DFT results

Calculations on InGa$_{2}$Al$_{3}$Sb$_{6}$ (space group #156) with LDA yield a cell volume per atom of 29.4 Å^3/atom.